Calculated properties

| Compound | Space group | Functional | Remark | Result | experiment |
|---|---|---|---|---|---|
| Rb3CeU2O9 | P3m1, #156 | r2SCAN+U shifted to the HSE06 gap | - | static refractive index n(0) 2.05; ε_∞ 4.21; refractive index at 589 nm 2.12; birefringence in the long-wavelength limit 0.001; Δn at 589 nm 0.001; Abbe value 22 | - |
| K2LiScP2 | Ibam, #72 | r2SCAN+rVV10 shifted to the HSE06 gap | - | static refractive index n(0) 2.39; ε_∞ 5.69; refractive index at 589 nm 2.69; birefringence in the long-wavelength limit 0.219; Δn at 589 nm 0.403; direct-transition absorption onset at α = 1 × 10⁴ cm⁻¹ 2.49 eV | - |
| Fr2SiB4O9 | C2, #5 | r2SCAN shifted to the HSE06 gap | - | static refractive index n(0) 1.61; ε_∞ 2.58; refractive index at 589 nm 1.62; birefringence in the long-wavelength limit 0.022; Δn at 589 nm 0.023; Abbe value 76 | - |
| pyrochlore Tl2Ge2O7 | - | r2SCAN shifted to the HSE06 gap | - | static refractive index n(0) 2.24; ε_∞ 5.04; refractive index at 589 nm 2.46; direct-transition absorption onset at α = 1 × 10⁴ cm⁻¹ 2.20 eV; calculated blueshift of the absorption onset from the bandgap 0.87 eV; direct-transition absorption onset at α = 10 × 10⁴ cm⁻¹ 2.92 eV | - |
| Sm(BH4)3 | Fm-3c | r2SCAN shifted to the HSE06 gap | 4f levels left out | static refractive index n(0) 1.61; ε_∞ 2.60; refractive index at 589 nm 1.64; Abbe value 34; direct-transition absorption onset at α = 1 × 10⁴ cm⁻¹ 5.82 eV; calculated blueshift of the absorption onset from the bandgap 0.00 eV | - |
| CsRbAl2As2O7 | Imm2, #44 | r2SCAN shifted to the HSE06 gap | - | static refractive index n(0) 1.67; ε_∞ 2.80; refractive index at 589 nm 1.70; birefringence in the long-wavelength limit 0.048; Δn at 589 nm 0.054; Abbe value 39 | - |
| Ag2SnGeS4 | Pmn2_1, #31 | r2SCAN shifted to the HSE06 gap | - | static refractive index n(0) 2.75; ε_∞ 7.58; refractive index at 589 nm 3.20; birefringence in the long-wavelength limit 0.516; Δn at 589 nm 1.060; direct-transition absorption onset at α = 1 × 10⁴ cm⁻¹ 2.43 eV | - |
| LiAgTcBr6 | P-31c, #163 | r2SCAN+rVV10 shifted to the HSE06 gap | - | static refractive index n(0) 2.38; ε_∞ 5.66; refractive index at 589 nm 2.77; birefringence in the long-wavelength limit 0.041; Δn at 589 nm 0.097; direct-transition absorption onset at α = 1 × 10⁴ cm⁻¹ 2.29 eV | - |
| CsTlCdBr4 | P21/m | r2SCAN+rVV10 shifted to the HSE06 gap | - | static refractive index n(0) 1.91; ε_∞ 3.66; refractive index at 589 nm 1.97; birefringence in the long-wavelength limit 0.071; Δn at 589 nm 0.078; Abbe value 22 | - |
| BaZrF6 | R-3 | r2SCAN shifted to the HSE06 gap | - | static refractive index n(0) 1.55; ε_∞ 2.39; refractive index at 589 nm 1.56; birefringence in the long-wavelength limit 0.034; Δn at 589 nm 0.035; Abbe value 85 | - |
| C26H36MnN2O14 | P-1, #2 | r2SCAN+rVV10 shifted to the HSE06 gap | - | static refractive index n(0) 1.66; ε_∞ 2.77; refractive index at 589 nm 1.69; birefringence in the long-wavelength limit 0.306; Δn at 589 nm 0.336; Abbe value 36 | - |
| CeMoO4Br | Pc, #7 | r2SCAN+U shifted to the HSE06 gap | - | static refractive index n(0) 2.11; ε_∞ 4.46; refractive index at 589 nm 2.18; birefringence in the long-wavelength limit 0.056; Δn at 589 nm 0.064; direct-transition absorption onset at α = 1 × 10⁴ cm⁻¹ 2.78 eV | - |
| CdNpCl6 | C2/m, #12 | r2SCAN+rVV10 shifted to the HSE06 gap | - | static refractive index n(0) 1.84; ε_∞ 3.38; refractive index at 589 nm 1.88; birefringence in the long-wavelength limit 0.055; Δn at 589 nm 0.063; Abbe value 30 | - |
| CsBiGeI6 | P312, #149 | r2SCAN shifted to the HSE06 gap with spin–orbit coupling | - | static refractive index n(0) 2.33; ε_∞ 5.42; refractive index at 589 nm 2.75; birefringence in the long-wavelength limit 0.089; Δn at 589 nm 0.297; direct-transition absorption onset at α = 1 × 10⁴ cm⁻¹ 2.21 eV | - |
| Rb2KAl3F12 | R-3m | r2SCAN shifted to the HSE06 gap | - | static refractive index n(0) 1.38; ε_∞ 1.92; refractive index at 589 nm 1.39; birefringence in the long-wavelength limit 0.000; Δn at 589 nm 0.000; Abbe value 130 | - |
| C6H8N10 | P2_1/c, #14 | r2SCAN+rVV10 shifted to the HSE06 gap | - | static refractive index n(0) 1.79; ε_∞ 3.21; refractive index at 589 nm 1.84; birefringence in the long-wavelength limit 0.430; Δn at 589 nm 0.482; Abbe value 20 | - |
| Na2CrO4·4H2O | P2_1/c, #14 | r2SCAN shifted to the HSE06 gap | - | static refractive index n(0) 1.64; ε_∞ 2.69; refractive index at 589 nm 1.68; birefringence in the long-wavelength limit 0.035; Δn at 589 nm 0.036; Abbe value 22 | Na2CrO4(H2O)4 (phase not stated): refractive index = 1.321 (at 589 nm, least principal value) |
| Cd(SH)Cl | Pmn2_1, #31 | r2SCAN shifted to the HSE06 gap | - | static refractive index n(0) 2.02; ε_∞ 4.07; refractive index at 589 nm 2.08; birefringence in the long-wavelength limit 0.018; Δn at 589 nm 0.025; Abbe value 20 | - |
| C14H20ClIrN2S | P-1, #2 | r2SCAN+rVV10 shifted to the HSE06 gap | - | static refractive index n(0) 1.89; ε_∞ 3.56; refractive index at 589 nm 1.96; birefringence in the long-wavelength limit 0.314; Δn at 589 nm 0.371; Abbe value 15 | - |
| RbK2Mg2Cl7 | I4/mmm | r2SCAN+rVV10 shifted to the HSE06 gap | - | static refractive index n(0) 1.64; ε_∞ 2.70; refractive index at 589 nm 1.66; birefringence in the long-wavelength limit 0.000; Δn at 589 nm 0.000; Abbe value 51 | - |
| SrLu2O4 | Fd-3m, #227 | r2SCAN shifted to the HSE06 gap | - | static refractive index n(0) 1.86; ε_∞ 3.46; refractive index at 589 nm 1.89; Abbe value 43; direct-transition absorption onset at α = 1 × 10⁴ cm⁻¹ 5.19 eV; calculated blueshift of the absorption onset from the bandgap 0.28 eV | - |
| Ba2VO(PO4)2 | C2/c, #15 | r2SCAN+U shifted to the HSE06 gap | - | static refractive index n(0) 1.69; ε_∞ 2.86; refractive index at 589 nm 1.71; birefringence in the long-wavelength limit 0.063; Δn at 589 nm 0.065; Abbe value 52 | - |
| Rb3BiCl6 | P2_1/c, #14 | r2SCAN shifted to the HSE06 gap with spin–orbit coupling | - | static refractive index n(0) 1.76; ε_∞ 3.09; refractive index at 589 nm 1.81; birefringence in the long-wavelength limit 0.009; Δn at 589 nm 0.011; Abbe value 18 | - |
| Rb2LuSi4O10F | P21/m | r2SCAN shifted to the HSE06 gap | - | static refractive index n(0) 1.55; ε_∞ 2.40; refractive index at 589 nm 1.56; birefringence in the long-wavelength limit 0.020; Δn at 589 nm 0.021; Abbe value 79 | - |